Simulation summary

Nb by vdW-DF-cx → volume of the conventional unit cell 35.15 Å³, number of atoms in the cell 2
SnBr2Cl4 (C222, orthorhombic) by DFT (PBE) → cell volume 647.6 Å³, number of formula units Z 2
Zr4B2SbTe (P-6m2, hexagonal) by r²SCAN+rVV10 → cell volume (8 atoms) 153.2 Å³
MoWF6 (R-3, rhombohedral) by r²SCAN+U → unit cell volume (hexagonal axes) 341.5 Å³, number of formula units Z 3
MgCd2S3 (Cmc21) by PET-MAD-S 1.6 (machine-learned potential) → unit cell volume (Z = 4) 585.8 Å³
Li2Na (Fd-3m, cubic) by DFT (PBE) → cell volume V 631.9 Å³, number of formula units Z 8
Cs2Te3 (Cmc21) by HSEsol → unit cell volume 877.4 Å³, number of atoms in the cell 20
WRh (P4/mmm) by DFT (PBEsol) → unit cell volume (2 atoms) 28.92 Å³
HgSc2S2Te2 (R3m, rhombohedral) by PBE+D3(BJ) → unit cell volume (hexagonal axes) 593.2 Å³, number of atoms in the cell 21
CsRbSc2I6 (P63/mmc) by r²SCAN+rVV10 → volume of the unit cell 791.2 Å³, number of formula units Z 2
AlCuTi2 (Cmmm, orthorhombic) by MACE-MPA-0 (machine-learned potential) → unit cell volume 122.4 Å³, number of formula units Z 2
W3CrB4 (Imm2) by SevenNet-0 (machine-learned potential) → cell volume (Z = 2) 163.3 Å³, volume per atom 10.21 Å³
NiVLaP2 (I-4m2, tetragonal) by r2SCAN meta-GGA → cell volume 174.0 Å³, number of atoms in the cell 10
CaCsAs (P4/nmm, tetragonal) by WC → unit cell volume 215.7 Å³, number of atoms in the cell 6
InRbH2 (Cmcm, orthorhombic) by HSE06 hybrid DFT → unit cell volume 388.0 Å³, number of formula units Z 4
Rh2ScLaTe2 (P-4m2, tetragonal) by SCAN+rVV10 → cell volume (6 atoms) 135.9 Å³
CoPS (Pmn21, orthorhombic) by r2SCAN meta-GGA → unit cell volume 80.54 Å³, number of formula units Z 2
EuAl2Se4 (Cccm) by PBE+U → cell volume V 765.5 Å³, number of atoms in the cell 28
V2WHf2Se10 (P-3m1, trigonal) by DFT-LDA (remark: doubtful) → cell volume V 300.5 Å³, number of formula units Z 1, volume per atom 20.04 Å³
Al2Ta (P6/mmm, hexagonal) by DFT (PBEsol) → cell volume 47.79 Å³, number of atoms in the cell 3
RuSi3O8 (Immm, orthorhombic) by DFT (PBEsol) (remark: not the ground state) → unit-cell volume (24 atoms) 204.8 Å³
AlIn5P4As2 (Cm, monoclinic) by r2SCAN meta-GGA → unit cell volume 615.1 Å³, number of atoms in the cell 24
Cu3La (Pnma, orthorhombic) by r2SCAN meta-GGA → cell volume 280.6 Å³, number of atoms in the cell 16
InCaSb (Cmcm, orthorhombic) by vdW-DF-cx → volume of the conventional unit cell 364.1 Å³, number of formula units Z 4
Ga2PSb (P-4m2) by DFT-LDA → unit-cell volume (4 atoms) 94.47 Å³
MnPbS3 (P63mc, hexagonal) by MACE-MPA-0 (machine-learned potential) → conventional cell volume (10 atoms) 204.3 Å³, volume per atom 20.43 Å³
Al8Mo2Nb (C2/m, monoclinic) by SevenNet-0 (machine-learned potential) → conventional cell volume (Z = 2) 341.5 Å³
BiPtTiO6 (P21212) by r²SCAN+rVV10 → cell volume V (36 atoms) 417.6 Å³, volume per atom 11.60 Å³
Ag6AlIn5O12 (P-31m) by MACE-MPA-0 (machine-learned potential) → cell volume 353.6 Å³, number of formula units Z 1
La2Sc3P4As (Imm2) by DFT (PBEsol) → volume of the conventional unit cell (Z = 2) 439.5 Å³
Sn2Hg2Ag4Se3S5 (P1, triclinic) by SevenNet-0 (machine-learned potential) → unit-cell volume (16 atoms) 430.6 Å³, volume per atom 26.91 Å³
zinc-blende TaC by r²SCAN+rVV10 → conventional cell volume 110.8 Å³, number of formula units Z 4